DFT results

## Cd4HgSe5 [I-4m2]
mBEEF results
harmonic average of the effective mass of holes over crystal directions: 0.218 m₀

## CoCs2SeSF [Cm, #8], uniaxial [11-20] strain of +2%
HSE06 results
remark: doubtful
harmonic average of the effective mass of holes over crystal directions: 1.160 m₀

## Ni2BrCl3 [P-1, #2], P-1-ordered, unlike-pair fraction 50%
r2SCAN+rVV10 results
remark: doubtful: the gap is so narrow that the bands may be inverted
harmonic average of the effective mass of holes over crystal directions: 3.310 m₀

## MgPb4S3Se2 [I4mm, #107], +1.5% [100]/[001] shear strain
r2SCAN+rVV10 results
remark: doubtful: the cells may differ in a second way, such as a distortion that only some of them made, so their differences needn't come from the stated change
harmonic average of the effective mass of holes over crystal directions: 0.282 m₀

## Li4OBr2 [I4/mmm, #139], ε_biax = -1% in the (110) plane
r2SCAN-L results
harmonic average of the effective mass of holes over crystal directions: 2.012 m₀
avg. in-plane stress (+ = tension): -0.521 GPa

## Rb2LaBiS4 [P2/m]
optB86b-vdW results
harmonic average of the effective mass of holes over crystal directions: 0.699 m₀

## Ga4AlP2Sb3 [Cm]
LDA results
harmonic average of the effective mass of holes over crystal directions: 0.083 m₀

## RbCuS [Cmcm]
LDA+U results
harmonic average of the effective mass of holes over crystal directions: 1.324 m₀